Computed values

According to HSE06 hybrid DFT, ZnBe2Te3 (Imm2) has a conventional cell volume (Z = 2) of 292.7 Å³ and a volume per atom of 24.39 Å³.
At the DFT-LDA level, Nb2Pb (I4/mmm) shows a conventional cell volume of 113.3 Å³ and a number of formula units Z of 2.
At the HSE06 hybrid DFT level, Li3MgO (Pm-3m) shows a conventional cell volume of 68.79 Å³, a number of atoms in the cell of 5 and a volume per atom of 13.76 Å³.
According to MACE-MPA-0 (machine-learned potential), CoZnTe2 (R3m) has a conventional cell volume (hexagonal axes) of 319.3 Å³, a number of atoms in the cell of 12 and a volume per atom of 26.61 Å³.
At the r2SCAN+rVV10 level, HfNCl (Pmmn) shows a conventional cell volume (Z = 2) of 114.3 Å³.
According to DFT (PBEsol), Co3P2O8 (P-1) has a conventional cell volume of 144.2 Å³ and a number of formula units Z of 1.
According to PBE+D3(BJ), Bi2InSbTe6 (Cm) has a conventional cell volume of 643.7 Å³ and a number of atoms in the cell of 20.
At the r2SCAN meta-GGA level, La3Rh7Pd2 (R-3m) shows a conventional cell volume (hexagonal axes) of 657.0 Å³, a number of atoms in the cell of 36 and a volume per atom of 18.25 Å³.
At the r2SCAN+D3(BJ)-ATM level, RbNbAsO5Cl (P4/nmm) shows a conventional cell volume of 342.2 Å³ and a number of formula units Z of 2.
At the HSE06 hybrid DFT level, ZrTiW2N2 (Amm2) shows a conventional cell volume (12 atoms) of 155.4 Å³ and a volume per atom of 12.95 Å³.
According to MACE-MPA-0 (machine-learned potential), K2ZrWCl6 (P-3m1) (remark: doubtful: it relaxed to a cell whose proportions differ from the given one's by over 8%) has a conventional cell volume (10 atoms) of 252.2 Å³.
According to r2SCAN meta-GGA, AlAsO4 (C222_1) has a conventional cell volume of 363.9 Å³, a number of formula units Z of 4 and a volume per atom of 15.16 Å³.
According to r2SCAN meta-GGA, CoCu4NiAl6 (P2/m) has a conventional cell volume (12 atoms) of 148.3 Å³ and a volume per atom of 12.36 Å³.
According to DFT (PBEsol), Mg3ZnS3O (Amm2) has a conventional cell volume (Z = 2) of 260.1 Å³ and a volume per atom of 16.26 Å³.
At the r2SCAN meta-GGA level, K3YIn2O6 (C2/m) shows a conventional cell volume (Z = 2) of 359.8 Å³.
At the optPBE-vdW level, Pd6NiSn (P4/mmm) shows a conventional cell volume of 124.5 Å³ and a number of formula units Z of 1.
According to HSE06 hybrid DFT, Ba3RaF8 (Pm-3m) has a conventional cell volume (12 atoms) of 244.8 Å³.
At the PET-OMat-S (machine-learned potential) level, Co6Pt2SiGe3 (P3m1) shows a conventional cell volume (12 atoms) of 152.8 Å³.
According to HSE06 hybrid DFT, Pb10Mg2Te5Se6S (I4mm) has a conventional cell volume (48 atoms) of 1455 Å³ and a volume per atom of 30.31 Å³.
At the r2SCAN meta-GGA level, TlLu2F7 (Cmmm) shows a conventional cell volume (Z = 2) of 326.8 Å³.
According to PET-OMat-S (machine-learned potential), SrZr2Pt2 (I4/mmm) has a conventional cell volume (Z = 2) of 242.5 Å³.
According to DFT (PBEsol), Sc2MnCuIn4 (Amm2) has a conventional cell volume (16 atoms) of 312.6 Å³ and a volume per atom of 19.54 Å³.
According to HSEsol, KYSnS4 (P-1) has a conventional cell volume (14 atoms) of 384.4 Å³.
According to DFT (PBEsol), Mg5Sc3 (I4/mmm) has a conventional cell volume (16 atoms) of 358.4 Å³.
According to DFT (PBEsol), CoNiSi4 (P4/mmm) has a conventional cell volume (Z = 1) of 75.89 Å³ and a volume per atom of 12.65 Å³.
At the DFT (PBE) level, WS3 (Pm-3m) shows a conventional cell volume of 102.7 Å³ and a number of atoms in the cell of 4.
According to r2SCAN meta-GGA, CrS (P21/c) has a conventional cell volume (8 atoms) of 134.7 Å³.
According to r2SCAN meta-GGA, Ga2Se2Te (I4_1md) has a conventional cell volume (Z = 4) of 582.5 Å³.
At the PBE+D3 level, LaCuOS (P4/nmm) shows a conventional cell volume (8 atoms) of 131.1 Å³.
According to r2SCAN+U, Li3Mn9O16 (C2) has a conventional cell volume of 1151 Å³ and a number of atoms in the cell of 112.
According to MS2, Ba2CdH6 (I4/mmm) has a conventional cell volume of 264.1 Å³ and a number of atoms in the cell of 18.
According to r2SCAN meta-GGA, ScNi4B4 (P4_2/nmc) has a conventional cell volume of 168.3 Å³, a number of atoms in the cell of 18 and a volume per atom of 9.350 Å³.